Q: What does DFT-HSE06 give for TaHfInC (#187)?
A: The lowest optical phonon frequency at Γ (imaginary shown as negative) is 52.50 cm-1.

Task: estimate the DFT-r2SCAN result for BaRuSb (#129).
Answer: lowest optical phonon frequency at Γ (imaginary shown as negative) 74.60 cm-1

Task: estimate the DFT-r2SCAN result for MgNi₂Al (#123) (ε_[110] = +1.5%, uniaxial).
Answer: lowest optical phonon frequency at Γ (imaginary shown as negative) 170.8 cm-1

Task: estimate the r²SCAN+D3(BJ) result for H₂HgNCl (#51) (ε_[010] = -1%, uniaxial).
Answer: lowest optical phonon frequency at Γ (imaginary shown as negative) 45.66 cm-1

Task: estimate the DFT-r2SCAN result for MnFe₂ (#63) (ε_biax = -1.2% in the (100) plane).
Answer: lowest optical phonon frequency at Γ (imaginary shown as negative) 171.4 cm-1

Q: What does DFT-HSE06 give for YTaPb (#129)?
A: The lowest optical phonon frequency at Γ (imaginary shown as negative) is 62.06 cm-1.

Task: estimate the SevenNet-l3i5 (machine-learned potential) result for SrPd2Al3 (P6/mmm) (on the lattice of SrCu2Al3).
Answer: lowest optical phonon frequency at Γ (imaginary shown as negative) 86.77 cm-1

Task: estimate the BLYP+D3 result for CsKBr2 (R-3m).
Answer: lowest optical phonon frequency at Γ (imaginary shown as negative) 59.31 cm-1

Q: What does DFT-PBEsol give for LiO (#189) (at p = 6 GPa)?
A: The lowest optical phonon frequency at Γ (imaginary shown as negative) is 139.5 cm-1, the orientation-averaged phonon thermal conductivity at 300 K is 11.31 W m⁻¹ K⁻¹, the κ_L (⊥ c, 300 K) is 10.65 W m⁻¹ K⁻¹, the lattice thermal conductivity parallel to c (300 K) is 12.64 W m⁻¹ K⁻¹ and the κ_l,avg (300 K, no isotope scattering) is 11.38 W m⁻¹ K⁻¹.

Task: estimate the r²SCAN+D3(BJ) result for V₃MoS₅Se₃ (#156).
Answer: lowest optical phonon frequency at Γ (imaginary shown as negative) 19.54 cm-1

Task: estimate the DFT-PBEsol result for Ga₂AlIn₂Sb₅ (#160).
Answer: lowest optical phonon frequency at Γ (imaginary shown as negative) 27.48 cm-1

Task: estimate the DFT-PBEsol result for Ti₃Pt₂Ga (#123).
Answer: lowest optical phonon frequency at Γ (imaginary shown as negative) 68.86 cm-1

Q: What does DFT-r2SCAN give for RbAu₃Si (#160) (+1.5% biaxial strain parallel to (112̄0), zero out-of-plane strain)?
A: The lowest optical phonon frequency at Γ (imaginary shown as negative) is 47.23 cm-1.

Task: estimate the DFT-HSE06 result for Pb₂Zn₃Se₃Te₂ (#160) (same cell size and shape as Cd₂Zn₃Se₃Te₂).
Answer: lowest optical phonon frequency at Γ (imaginary shown as negative) -36.80 cm-1

Task: estimate the DFT-HSE06 result for MnGa₂Al₆ (#189).
Answer: lowest optical phonon frequency at Γ (imaginary shown as negative) 84.78 cm-1

Q: What does PET-OMAD-S (machine-learned potential) give for Cu₂CdSnS₂Se₂ (#5) (ε_biax = -0.75% in the (001) plane)?
A: The lowest optical phonon frequency at Γ (imaginary shown as negative) is 49.70 cm-1.

Q: What does DFT-r2SCAN give for CuBC₄N₄ (#215) (ε_biax = +1.2% in the (111) plane)?
A: The lowest optical phonon frequency at Γ (imaginary shown as negative) is 85.54 cm-1, the one-third of the trace of the high-frequency dielectric tensor is 3.107, the orientationally averaged refractive index in the long-wavelength limit is 1.763 and the double refraction (n_e − n_o) is -0.017.

Task: estimate the DFT-PBEsol result for NaRhTe₂ (#160).
Answer: lowest optical phonon frequency at Γ (imaginary shown as negative) 93.21 cm-1

Q: What does DFT-PBEsol give for MnP-type PdSi (Pnma) (-2.4% biaxial strain in the (100) plane)?
A: The lowest optical phonon frequency at Γ (imaginary shown as negative) is 96.83 cm-1.

Q: What does DFT-HSE06 give for YZn₂Ge (#123) (+2.4% biaxial strain parallel to (001), zero out-of-plane strain)?
A: The lowest optical phonon frequency at Γ (imaginary shown as negative) is 48.20 cm-1.

Q: What does DFT (LDA) give for FeS (#129) (+2% strain along [100], no Poisson relaxation)?
A: The lowest optical phonon frequency at Γ (imaginary shown as negative) is 261.0 cm-1.

Task: estimate the MACE-MPA-0 (machine-learned potential) result for Ni2PtAl3 (Cmmm).
Answer: lowest optical phonon frequency at Γ (imaginary shown as negative) 95.24 cm-1

Task: estimate the PET-OMat-S (machine-learned potential) result for delta′-NbN (P63/mmc) (+1% biaxial strain in the (11-20) plane, other dimensions held).
Answer: lowest optical phonon frequency at Γ (imaginary shown as negative) 174.0 cm-1

Task: estimate the SevenNet-0 (machine-learned potential) result for VPd₂Al (#225) (remark: not the ground state).
Answer: lowest optical phonon frequency at Γ (imaginary shown as negative) 67.91 cm-1